CsY2AsS2 [P-3m1] by r2SCAN+rVV10 -> unit-cell volume 164.0 Å³, number of atoms in the cell 6
ordered Ti0.5Zr0.5C [P4/mmm, tetragonal] by DFT-LDA -> cell volume V 44.97 Å³, number of atoms in the cell 4
ordered Al0.5In0.5N [Cm, monoclinic] by PET-OMat-S (machine-learned potential) -> unit cell volume 259.2 Å³, number of atoms in the cell 24, volume per atom 10.80 Å³
SrMg5Sn2 [Immm, orthorhombic] by r2SCAN meta-GGA -> cell volume V 424.2 Å³, number of atoms in the cell 16, volume per atom 26.51 Å³
LuCu7O12 [Im-3] by DFT (PBEsol) -> unit-cell volume (Z = 2) 375.2 Å³, volume per atom 9.379 Å³
WPd4 [I4/m, tetragonal] by r2SCAN meta-GGA -> volume of the conventional unit cell (10 atoms) 148.0 Å³, volume per atom 14.80 Å³
KYTe2 [R-3m] by r2SCAN+rVV10 -> conventional cell volume (hexagonal axes, 12 atoms) 419.4 Å³
LaSn2 [P-3m1, trigonal] by DFT-LDA -> volume of the conventional unit cell 84.90 Å³, number of formula units Z 1
orthorhombic PdS2 by SCAN -> volume of the unit cell (12 atoms) 239.2 Å³
SrBr2 [P42/mnm] by optPBE-vdW -> volume of the conventional unit cell (6 atoms) 239.1 Å³
Au6ZnCu2 [P-1, triclinic] by vdW-DF3-opt1 -> cell volume 140.4 Å³, number of formula units Z 1
MgGa2SnO6 [P-3m1, trigonal] by HSE06+D3 -> volume of the unit cell 117.7 Å³, number of atoms in the cell 10
Mg6Ir2Rh [P-3m1, trigonal] by DFT (PBEsol) -> conventional cell volume (Z = 1) 146.0 Å³
PdAuIn4 [P4/mmm] by DFT (PBEsol) -> unit-cell volume (6 atoms) 133.5 Å³
TiNbRu2 [R-3m] by DFT (PBEsol) -> volume of the unit cell (hexagonal axes) 355.7 Å³, number of formula units Z 6
RbGaH4 [F-43m, cubic] by r2SCAN meta-GGA -> cell volume V 430.1 Å³, number of atoms in the cell 24
Mg2MnNb2O8 [C2/c, monoclinic] by r2SCAN+U -> unit-cell volume 592.3 Å³, number of atoms in the cell 52
MgGa2S4 [R-3m, rhombohedral] by r2SCAN+rVV10 -> unit cell volume (hexagonal axes) 433.4 Å³, number of atoms in the cell 21
TiO2 [P3121, trigonal] by r2SCAN+rVV10 -> volume of the conventional unit cell 148.9 Å³, number of atoms in the cell 9, volume per atom 16.55 Å³
InGaSe2 [P63mc, hexagonal] by DFT-LDA -> cell volume V 205.3 Å³, number of formula units Z 2, volume per atom 25.66 Å³
In2Ga2P3Sb [Cmm2, orthorhombic] by DFT (PBEsol) -> volume of the conventional unit cell 394.9 Å³, number of formula units Z 2
In2GaSb3 [I-4m2, tetragonal] by DFT (PBEsol) -> volume of the unit cell (Z = 2) 391.0 Å³
Ag6PNbS8 [P-4m2, tetragonal] by BEEF-vdW -> volume of the unit cell 508.5 Å³, number of formula units Z 1
SnGeSi10 [Cm, monoclinic] by MACE-MPA-0 (machine-learned potential) -> unit-cell volume 523.2 Å³, number of formula units Z 2
Sr4SbAsBr2 [I-4m2, tetragonal] by DFT (PBEsol) -> conventional cell volume (Z = 2) 533.7 Å³
NaIBr6 [R-3, rhombohedral] by PET-MAD-S 1.6+D3(BJ) (machine-learned potential) -> cell volume V (hexagonal axes, Z = 3) 765.0 Å³, volume per atom 31.87 Å³
Sr2BiNbO6 [P4/mmm] by SevenNet-0 (machine-learned potential) -> cell volume V 156.1 Å³, number of atoms in the cell 10
CrAsTe3 [P21/m, monoclinic] by r2SCAN+rVV10 -> conventional cell volume 274.5 Å³, number of atoms in the cell 10, volume per atom 27.45 Å³
Tl2SiS3 [C2/m] by HSE06 hybrid DFT -> unit-cell volume 679.7 Å³, number of atoms in the cell 24, volume per atom 28.32 Å³
Sr2Ir2GaGe [P4mm] by r2SCAN meta-GGA -> conventional cell volume (Z = 1) 139.9 Å³
RbCr2F6 [C2] by r2SCAN meta-GGA -> cell volume V 1099 Å³, number of formula units Z 8
BaPtZn2Si [I4mm, tetragonal] by r2SCAN+SOC -> conventional cell volume (Z = 2) 205.8 Å³